Computed values

r2SCAN gives Sr2Fe4CP3 (Amm2, orthorhombic) a max. atomic-sphere spin moment ms of 2.04 μB and a relative energy of the lowest-lying non-altermagnetic spin structure (lowest altermagnet taken as zero) of -33 meV per magnetic atom. r²SCAN+rVV10 gives Rb2LiTiSb2 (Ibam, orthorhombic) a max. atomic-sphere spin moment ms of 0.97 μB. r2SCAN predicts that Cr2NiRh2 (C2/m, monoclinic) has a max. atomic-sphere spin moment ms of 2.67 μB. r2SCAN predicts that InTi4S8 (F-43m) has a max. atomic-sphere spin moment ms of 0.52 μB and a relative energy of the lowest-lying non-altermagnetic spin structure (lowest altermagnet taken as zero) of -53 meV per magnetic atom.